{"compound": "stannite-type CZTSe", "system": "Sb replacing Sn", "method": "r²SCAN with HSE06 band edges", "zero-phonon line energy E_ZPL for capture of a hole by the defect with charge 0 [eV]": 0.41, "lattice relaxation energy for hole capture by the 0 charge state [eV]": 0.17, "mean phonon energy ħω for hole capture at q = 0 [meV]": 19, "lower bound to the Huang-Rhys S factor for hole capture at a centre in charge state 0": 8.5, "classical nonradiative hole-trapping barrier (defect charge 0 before capture) [eV]": 0.09, "PL peak position for radiative hole capture by the 0 charge state [eV]": 0.25}
{"compound": "columbite-type magnesium metavanadate", "system": "vacant O site, Wyckoff 8d, x = 0.08, y = 0.12, z = 0.6", "method": "r²SCAN with HSE06 band edges", "remark": "further charges may be stable", "zero-phonon line energy E_ZPL for capture of a hole by the defect with charge +1 [eV]": 2.57, "lattice relaxation energy for hole capture by the +1 charge state [eV]": 0.79, "mean phonon energy ħω for hole capture at q = +1 [meV]": 74, "lower bound to the Huang-Rhys S factor for hole capture at a centre in charge state +1": 10.6, "classical nonradiative hole-trapping barrier (defect charge +1 before capture) [eV]": 1.01, "PL peak position for radiative hole capture by the +1 charge state [eV]": 1.78}
{"compound": "IrPS", "space_group": "P213", "system": "Cl on S's site", "method": "r²SCAN with HSE06 band edges", "remark": "further charges may be stable", "zero-phonon line energy E_ZPL for capture of a hole by the defect with charge 0 [eV]": 2.16, "lattice relaxation energy for hole capture by the 0 charge state [eV]": 0.27, "mean phonon energy ħω for hole capture at q = 0 [meV]": 35, "lower bound to the Huang-Rhys S factor for hole capture at a centre in charge state 0": 7.6, "classical nonradiative hole-trapping barrier (defect charge 0 before capture) [eV]": 3.39, "PL peak position for radiative hole capture by the 0 charge state [eV]": 1.90}
{"compound": "monoclinic Lu(SeO3)F", "space_group": "No. 11", "system": "Cl replacing O, reduced coordinates (0.08, 0.25, 0.47), position 2e", "method": "r²SCAN with HSE06 band edges", "ZPL (e⁻ capture at q = +1) [eV]": 3.18, "reorganization energy for electron capture by the q = +1 defect [eV]": 1.73, "mean phonon energy ħω for electron capture at q = +1 [meV]": 52, "lower bound on the Huang–Rhys factor S for electron capture in charge state +1": 33.4, "classical NMP barrier (e⁻ capture, initial charge state +1) [eV]": 0.30, "Eem (radiative e⁻ capture, initial charge +1) [eV]": 1.45}
{"compound": "monoclinic SnSiSe3", "space_group": "No. 14", "system": "Sn antisite on the Se site, reduced coordinates (0.51, 0.72, 0.81), position 4e", "method": "r²SCAN+rVV10 with HSE06 band edges", "ZPL (e⁻ capture at q = 0) [eV]": 1.11, "reorganization energy for electron capture by the q = 0 defect [eV]": 0.34, "mean phonon energy ħω for electron capture at q = 0 [meV]": 22, "lower bound on the Huang–Rhys factor S for electron capture in charge state 0": 15.3, "classical NMP barrier (e⁻ capture, initial charge state 0) [eV]": 0.43, "Eem (radiative e⁻ capture, initial charge 0) [eV]": 0.77}
{"compound": "monoclinic Bi2WO4(TeO3)2", "space_group": "No. 15", "system": "Er replacing Bi", "method": "r²SCAN+rVV10 with HSE06 band edges", "ZPL (e⁻ capture at q = +1) [eV]": 3.59, "reorganization energy for electron capture by the q = +1 defect [eV]": 1.25, "mean phonon energy ħω for electron capture at q = +1 [meV]": 45, "lower bound on the Huang–Rhys factor S for electron capture in charge state +1": 27.4, "classical NMP barrier (e⁻ capture, initial charge state +1) [eV]": 1.10, "Eem (radiative e⁻ capture, initial charge +1) [eV]": 2.34}
{"compound": "orthorhombic-I hafnium oxide", "system": "vacant O site, Wyckoff 8c, x = 0.0, y = 0.02, z = 0.74", "method": "DD-RSH-CAM", "remark": "further charges may be stable", "zero-phonon line energy E_ZPL for capture of a hole by the defect with charge +1 [eV]": 4.57, "lattice relaxation energy for hole capture by the +1 charge state [eV]": 1.35, "mean phonon energy ħω for hole capture at q = +1 [meV]": 50, "lower bound to the Huang-Rhys S factor for hole capture at a centre in charge state +1": 27.0, "classical nonradiative hole-trapping barrier (defect charge +1 before capture) [eV]": 1.92, "PL peak position for radiative hole capture by the +1 charge state [eV]": 3.22}
{"compound": "Li4TaNb3O12", "space_group": "R3", "system": "W on Nb's site, site 3a at 0 0 0.11", "method": "DFT-HSE06", "zero-phonon line energy E_ZPL for capture of a hole by the defect with charge 0 [eV]": 4.16, "lattice relaxation energy for hole capture by the 0 charge state [eV]": 1.04, "mean phonon energy ħω for hole capture at q = 0 [meV]": 85, "lower bound to the Huang-Rhys S factor for hole capture at a centre in charge state 0": 12.3, "classical nonradiative hole-trapping barrier (defect charge 0 before capture) [eV]": 2.36, "PL peak position for radiative hole capture by the 0 charge state [eV]": 3.13}
{"compound": "orthorhombic Ba3HfF10", "space_group": "No. 63", "system": "Hf antisite on the Ba site, Wyckoff 4c, x = 0, y = 0.11, z = 0.25", "method": "r²SCAN with HSE06 band edges", "zero-phonon line energy E_ZPL for capture of a hole by the defect with charge 0 [eV]": 6.93, "lattice relaxation energy for hole capture by the 0 charge state [eV]": 1.90, "mean phonon energy ħω for hole capture at q = 0 [meV]": 30, "PL peak position for radiative hole capture by the 0 charge state [eV]": 5.04, "emission FWHM at 300 K for hole capture in charge state 0 [eV]": 0.78}
{"compound": "double perovskite lanthanum magnesium titanate", "system": "Nb replacing Ti", "method": "r²SCAN with HSE06 band edges", "remark": "further charges may be stable", "zero-phonon line energy E_ZPL for capture of a hole by the defect with charge 0 [eV]": 4.16, "mean phonon energy ħω for hole capture at q = 0 [meV]": 73, "PL peak position for radiative hole capture by the 0 charge state [eV]": 3.26}
{"compound": "chalcopyrite silver aluminum selenide", "system": "Al antisite on the Se site", "method": "r²SCAN with HSE06 band edges", "zero-phonon line energy E_ZPL for capture of a hole by the defect with charge 0 [eV]": 1.24, "lattice relaxation energy for hole capture by the 0 charge state [eV]": 0.48, "mean phonon energy ħω for hole capture at q = 0 [meV]": 15, "classical nonradiative hole-trapping barrier (defect charge 0 before capture) [eV]": 0.30, "PL peak position for radiative hole capture by the 0 charge state [eV]": 0.76, "emission FWHM at 300 K for hole capture in charge state 0 [eV]": 0.38}
{"compound": "Be2Si2As3P", "space_group": "C2", "system": "As vacancy, site 4c at 0.25 0.26 0.77", "method": "r²SCAN with HSE06 band edges", "ZPL (e⁻ capture at q = +1) [eV]": 0.83, "reorganization energy for electron capture by the q = +1 defect [eV]": 0.22, "mean phonon energy ħω for electron capture at q = +1 [meV]": 36, "lower bound on the Huang–Rhys factor S for electron capture in charge state +1": 6.2, "classical NMP barrier (e⁻ capture, initial charge state +1) [eV]": 0.41, "Eem (radiative e⁻ capture, initial charge +1) [eV]": 0.61}